At the GGA-PBEsol level, MgZrCd (space group P4/nmm) shows a unit-cell volume of 126.7 Å³ and a number of atoms in the cell of 6.
At the r2SCAN+rVV10 level, Ba2InO4 (space group I4/mmm) shows a unit-cell volume of 234.2 Å³ and a number of atoms in the cell of 14.
According to SevenNet-0 (machine-learned potential), LaAgOSe (space group I4_1md) has a unit-cell volume of 332.2 Å³, a number of atoms in the cell of 16 and a volume per atom of 20.77 Å³.
According to r2SCAN+SOC, HfAu2Zn (space group Fm-3m) has a unit-cell volume (Z = 4) of 277.9 Å³.
At the GGA-PBEsol level, HgPbS2 (space group Cm) shows a unit-cell volume (Z = 4) of 450.4 Å³.
According to r2SCAN+rVV10, TbEr3Br6 (space group P2/m) has a unit-cell volume of 675.4 Å³, a number of formula units Z of 2 and a volume per atom of 33.77 Å³.
At the r2SCAN+rVV10 level, MgSnO (space group I4/mmm) shows a unit-cell volume of 205.6 Å³ and a number of formula units Z of 4.
According to PBE+D3, BaAu2Se2 (space group I4/mmm) has a unit-cell volume of 240.2 Å³, a number of atoms in the cell of 10 and a volume per atom of 24.02 Å³.
According to r2SCAN meta-GGA, Ni3Sb2 (space group Ibam) has a unit-cell volume (20 atoms) of 314.5 Å³.
According to r2SCAN+rVV10, PdGe (space group P4/nmm) has a unit-cell volume (Z = 2) of 62.07 Å³.
According to optB86b-vdW, Au2In (space group P63/mmc) has a unit-cell volume (Z = 2) of 114.7 Å³.
At the r2SCAN meta-GGA level, Tl2CdSnSe4 (space group I-42m) shows a unit-cell volume (Z = 2) of 461.9 Å³.
According to r2SCAN+rVV10, LiMgSb (space group P6_3mc) has a unit-cell volume (Z = 2) of 144.0 Å³.
According to GGA-PBEsol, La2YCu3O6 (space group C2/m) has a unit-cell volume (Z = 2) of 402.6 Å³.
According to PET-MAD-S 1.6 (machine-learned potential), Ru4Pt2NiAl7 (space group P4mm) has a unit-cell volume of 186.9 Å³, a number of formula units Z of 1 and a volume per atom of 13.35 Å³.
According to r2SCAN meta-GGA, YNb3O6 (space group P6322) has a unit-cell volume of 255.2 Å³ and a number of formula units Z of 2.
At the r2SCAN+rVV10 level, Ba4Ga2Te2S5 (space group P4/mbm) shows a unit-cell volume (26 atoms) of 733.5 Å³ and a volume per atom of 28.21 Å³.
According to r2SCAN+U+rVV10, Cu10Al11SiO23(OH) (space group Pm) has a unit-cell volume of 455.0 Å³ and a number of atoms in the cell of 47.
At the r2SCAN meta-GGA level, RuGe2 (space group Cmce) shows a unit-cell volume of 387.2 Å³ and a number of formula units Z of 8.
According to r2SCAN+D3(BJ), Ga4Al4TeSe7 (space group P3m1) has a unit-cell volume of 405.7 Å³ and a number of formula units Z of 1.
At the GGA-PBEsol level, LaCu3B (space group Pm-3m) shows a unit-cell volume of 74.01 Å³ and a number of formula units Z of 1.
According to r2SCAN+rVV10, KCe3S6 (space group P2_1/m) has a unit-cell volume (Z = 2) of 520.4 Å³.
At the GGA-PBEsol level, Ga2Al4As2PSb3 (space group Pm) shows a unit-cell volume of 303.5 Å³ and a number of formula units Z of 1.
According to HISS, SrYIr4 (space group F-43m) has a unit-cell volume of 433.4 Å³, a number of atoms in the cell of 24 and a volume per atom of 18.06 Å³.